Computed values

When CaAl2C2 (P-3m1) is calculated with derived from diffusion Monte Carlo on cohesion (with LDA's fixed nodes) and from the RPA on formation and cohesion (on r²SCAN's orbitals), the cohesive-energy deficit in the random-phase approximation (RPA) is 0.34 eV per atom.